Simulation summary

formula & symmetry & functional & remark & result \\
\hline
NiAsP$_{3}$ & P$\bar{1}$ & DFT (PBE) & - & magnetic moment 0.00 μB/formula unit \\
Y$_{2}$PS & I4$_{1}$/amd & r2SCAN+rVV10 & - & magnetic moment per formula unit 0.00 μB \\
Y2CS & R-3m & DFT (r2SCAN) & - & net moment per formula unit 0.00 μB \\
EuIr2SiGe & P4/nmm & PBE+U & another spin order may be lower & total magnetic moment per formula unit 6.99 μB \\
Nb$_{2}$WMo$_{2}$ & Cmcm & DFT (r2SCAN) & - & total spin moment per formula unit 0.00 μB \\
Sr$_{6}$PtAs & R$\bar{3}$ & DFT (r2SCAN) & - & magnetic moment per formula unit 1.14 μB \\
Cs$_{2}$Te$_{2}$S & Cc & r2SCAN+rVV10 & - & total magnetic moment per formula unit 0.00 μB \\
Co$_{3}$CuNi$_{4}$ & Cm & hybrid DFT (HSE06) & another spin order may be lower & magnetic moment per formula unit 9.11 μB \\
Be$_{4}$PaN$_{4}$ & P4/nbm & DFT (r2SCAN) & the magnetic order is undecided & magnetic moment 1.00 μB per formula unit \\
W26Ge & Im-3m & DFT (r2SCAN) & - & total magnetic moment per formula unit 0.00 μB \\
PdO$_{2}$ & P$\bar{3}$m1 & r2SCAN+rVV10 & - & net magnetic moment 0.00 μB per formula unit \\
CaMnOS & Pmmm & DFT (PBE) & another spin order may be lower & net magnetic moment 3.89 μB per formula unit \\
CsI$_{3}$ & R$\bar{3}$m & r2SCAN+rVV10 & - & total spin moment per formula unit 0.00 μB \\
ScCoRuSn & F$\bar{4}$3m & DFT (r2SCAN) & - & total magnetic moment 0.00 μB per formula unit \\
Co$_{4}$AgRu$_{5}$ & P4/mmm & DFT (PBEsol) & doubtful; another spin order may be lower & total magnetic moment 3.88 μB per formula unit \\
Cu14Zn9Si3 & R3m & DFT (r2SCAN) & - & total magnetic moment per formula unit 0.00 μB \\
CaEr$_{2}$S$_{3}$ & P$\bar{3}$m1 & DFT-LDA & another spin order may be lower & magnetic moment 5.18 μB/formula unit \\
CrNi$_{6}$In & P4/mmm & DFT (r2SCAN) & - & net moment 1.4 μB/formula unit \\
Sr2GeO4 & Fddd & DFT (PBE) & - & magnetic moment 0.00 μB per formula unit \\
La3MgSb2 & P-4m2 & DFT (r2SCAN) & - & magnetic moment 1.60 μB/formula unit \\
CsYMnCl6 & P-31c & DD-r2SCANH & another spin order may be lower & magnetic moment 5.00 μB per formula unit \\
R-Nb$_{2}$O$_{5}$ & - & r2SCAN+rVV10 & - & total magnetic moment per formula unit 0.00 μB \\
EuCd$_{11}$ & I4$_{1}$/amd & DFT (r2SCAN) & - & magnetic moment per formula unit 7.07 μB \\
FeCo$_{3}$Al$_{2}$ & P$\bar{3}$m1 & DFT (r2SCAN) & - & magnetic moment 5.11 μB per formula unit \\